Calculations on Na₂LiBr₃ (space group C2/m, #12) with r2SCAN with spin–orbit coupling yield a valence-band spin splitting of 0.00 meV, a linear spin-splitting coefficient for holes of 0.00 eV Å, a spin-orbit-induced spin splitting in the conduction band of 0.00 meV and a CB spin-splitting coefficient α of 0.00 eV Å.

With r2SCAN with spin–orbit coupling, we obtain for Ba₂YO₃F (space group P4/nmm, #129) a valence-band spin splitting of 0.00 meV, a linear spin-splitting coefficient for holes of 0.00 eV Å, a spin-orbit-induced spin splitting in the conduction band of 0.00 meV and a CB spin-splitting coefficient α of 0.00 eV Å.

Calculations on LiPH₂Se₂ (space group C2/m, #12) with r2SCAN with spin–orbit coupling yield a valence-band spin splitting of 0.00 meV, a linear spin-splitting coefficient for holes of 0.00 eV Å, a spin-orbit-induced spin splitting in the conduction band of 0.00 meV and a CB spin-splitting coefficient α of 0.00 eV Å.

With r2SCAN with spin–orbit coupling, we obtain for Sn2(SO4)3 (space group R-3) a valence-band spin splitting of 0.00 meV, a linear spin-splitting coefficient for holes of 0.00 eV Å, a spin-orbit-induced spin splitting in the conduction band of 0.00 meV and a CB spin-splitting coefficient α of 0.00 eV Å.

Calculations on CsRbPb2Sb2 (space group P3m1) with r2SCAN with spin–orbit coupling yield a valence-band spin splitting of 230 meV and a spin-orbit-induced spin splitting in the conduction band of 360 meV.

With r2SCAN with spin–orbit coupling, we obtain for LiAgPa₂O₆ (space group R3, #146) a valence-band spin splitting of 87 meV, a linear spin-splitting coefficient for holes of 0.34 eV Å, a spin-orbit-induced spin splitting in the conduction band of 5 meV and a CB spin-splitting coefficient α of 0.10 eV Å.

With r2SCAN with spin–orbit coupling, we obtain for ScPSe2S2 (space group P-1) a valence-band spin splitting of 0.00 meV, a linear spin-splitting coefficient for holes of 0.00 eV Å, a spin-orbit-induced spin splitting in the conduction band of 0.00 meV and a CB spin-splitting coefficient α of 0.00 eV Å.

Calculations on Na5I4Br (space group I4/mmm) with r2SCAN with spin–orbit coupling yield a valence-band spin splitting of 0.00 meV, a linear spin-splitting coefficient for holes of 0.00 eV Å, a spin-orbit-induced spin splitting in the conduction band of 0.00 meV and a CB spin-splitting coefficient α of 0.00 eV Å.

With r2SCAN with spin–orbit coupling, we obtain for CaPtCl₆ (space group C2/c, #15) a valence-band spin splitting of 0.00 meV, a linear spin-splitting coefficient for holes of 0.00 eV Å, a spin-orbit-induced spin splitting in the conduction band of 0.00 meV and a CB spin-splitting coefficient α of 0.00 eV Å.

Calculations on CsPbInF₆ (space group Imma, #74) with r2SCAN with spin–orbit coupling yield a valence-band spin splitting of 0.00 meV, a linear spin-splitting coefficient for holes of 0.00 eV Å, a spin-orbit-induced spin splitting in the conduction band of 0.00 meV and a CB spin-splitting coefficient α of 0.00 eV Å.

Calculations on MgSnF6 (space group R-3) with r2SCAN with spin–orbit coupling yield a valence-band spin splitting of 0.00 meV, a linear spin-splitting coefficient for holes of 0.00 eV Å, a spin-orbit-induced spin splitting in the conduction band of 0.00 meV and a CB spin-splitting coefficient α of 0.00 eV Å.

Calculations on Rb2TiI2Cl4 (space group I4/mmm) with r2SCAN with spin–orbit coupling yield a valence-band spin splitting of 0.00 meV, a linear spin-splitting coefficient for holes of 0.00 eV Å, a spin-orbit-induced spin splitting in the conduction band of 0.00 meV and a CB spin-splitting coefficient α of 0.00 eV Å.

Calculations on CsNbS₆ (space group Cc, #9) with r2SCAN with spin–orbit coupling yield a valence-band spin splitting of 23 meV and a spin-orbit-induced spin splitting in the conduction band of 9 meV.

Calculations on Cs₃NaPb₄ (space group Cmcm, #63) with r2SCAN with spin–orbit coupling yield a valence-band spin splitting of 0.00 meV, a linear spin-splitting coefficient for holes of 0.00 eV Å, a spin-orbit-induced spin splitting in the conduction band of 0.00 meV and a CB spin-splitting coefficient α of 0.00 eV Å.

With r2SCAN with spin–orbit coupling, we obtain for Rb₆AuBr₃Cl₂ (space group C2/m, #12) a valence-band spin splitting of 0.00 meV, a linear spin-splitting coefficient for holes of 0.00 eV Å, a spin-orbit-induced spin splitting in the conduction band of 0.00 meV and a CB spin-splitting coefficient α of 0.00 eV Å.

With r2SCAN with spin–orbit coupling, we obtain for C₁₁H₁₀AuCl₄N (space group P1̄, #2) a valence-band spin splitting of 0.00 meV, a linear spin-splitting coefficient for holes of 0.00 eV Å, a spin-orbit-induced spin splitting in the conduction band of 0.00 meV and a CB spin-splitting coefficient α of 0.00 eV Å.

With r2SCAN with spin–orbit coupling, we obtain for Li₂Mg₃F₈ (space group Cmce, #64) a valence-band spin splitting of 0.00 meV, a linear spin-splitting coefficient for holes of 0.00 eV Å, a spin-orbit-induced spin splitting in the conduction band of 0.00 meV and a CB spin-splitting coefficient α of 0.00 eV Å.

Calculations on Rb₂WO₄ (space group C2/m, #12) with r2SCAN with spin–orbit coupling yield a valence-band spin splitting of 0.00 meV, a linear spin-splitting coefficient for holes of 0.00 eV Å, a spin-orbit-induced spin splitting in the conduction band of 0.00 meV and a CB spin-splitting coefficient α of 0.00 eV Å.

Calculations on Pb2(CO3)Br2 (space group P4/mbm) with r2SCAN with spin–orbit coupling yield a valence-band spin splitting of 0.00 meV, a linear spin-splitting coefficient for holes of 0.00 eV Å, a spin-orbit-induced spin splitting in the conduction band of 0.00 meV and a CB spin-splitting coefficient α of 0.00 eV Å.

With r2SCAN with spin–orbit coupling, we obtain for RbYSnCl₆ (space group P312, #149) a valence-band spin splitting of 15 meV and a spin-orbit-induced spin splitting in the conduction band of 300 meV.

With r2SCAN with spin–orbit coupling, we obtain for full-Heusler Ba₂AuSb a valence-band spin splitting of 0.00 meV, a linear spin-splitting coefficient for holes of 0.00 eV Å, a spin-orbit-induced spin splitting in the conduction band of 0.00 meV and a CB spin-splitting coefficient α of 0.00 eV Å.

With r2SCAN with spin–orbit coupling, we obtain for BaGa₁₂O₁₉ (space group P6₃mc, #186) a valence-band spin splitting of 0.00 meV and a spin-orbit-induced spin splitting in the conduction band of 0.00 meV.

With r2SCAN with spin–orbit coupling, we obtain for K₂Hg(SO₄)₂ (space group R3̄m, #166) a valence-band spin splitting of 0.00 meV, a linear spin-splitting coefficient for holes of 0.00 eV Å, a spin-orbit-induced spin splitting in the conduction band of 0.00 meV and a CB spin-splitting coefficient α of 0.00 eV Å.

Calculations on NaN2HO6 (space group C2/c) with r2SCAN with spin–orbit coupling yield a valence-band spin splitting of 0.00 meV, a linear spin-splitting coefficient for holes of 0.00 eV Å, a spin-orbit-induced spin splitting in the conduction band of 0.00 meV and a CB spin-splitting coefficient α of 0.00 eV Å.